DFT results

orthorhombic SnAu₃La₂ (space group #25); r²SCAN; interband ε2 (0.5 eV) 66; interband ε2 (0.75 eV) 41; interband ε2 (1 eV) 28; interband ε2 (1.25 eV) 23; interband ε2 (1.5 eV) 18; interband ε2 (2 eV) 15
Ce3BeCrS7 (space group P63), at 300 K; r²SCAN; frequency below which heat is carried in 100 nm grains (50%) 45 cm-1; frequency below which heat is carried in 100 nm grains (90%) 173 cm-1
Ba6Au3N2 (space group I4/mmm); r²SCAN; formation energy -0.63 eV per atom
wurtz-stannite HgCu₂SiS₄; HSE06 with spin–orbit coupling; undoped Seebeck coefficient (a, 900 K) -580 μV/K; undoped Seebeck coefficient (b, 900 K) -637 μV/K; undoped Seebeck coefficient (c, 900 K) -660 μV/K
monoclinic Al₂GaP₃ (space group #9); r²SCAN; hole Frohlich coupling 0.322; hole polaron binding 18 meV; hole polaron mass 0.63 m_e; mean longitudinal polar phonon 56 meV
Pt₅Se₄(001)/CdZnTe₂(100) [zincblende (110)] stack; r2SCAN+rVV10; shortest distance across 2.68 Å; interface dipole 0.297 eV
K₂S₃(110)/Hf₂N₂S(0001) interface; r2SCAN+rVV10 with HSE06 band edges; valence offset (film less substrate) 0.08 eV; conduction offset (film less substrate) 0.70 eV
orthorhombic PtRhNiSc (space group #47); r²SCAN; field gradient Vzz (Sc) -0.80 ×10²¹ V/m²; field gradient's asymmetry (Sc) 0.62; quadrupole coupling size (Sc) 4.25 MHz; highest NQR line (Sc) 0.874 MHz; field gradient Vzz (Ni) -1.32 ×10²¹ V/m²; field gradient's asymmetry (Ni) 0.86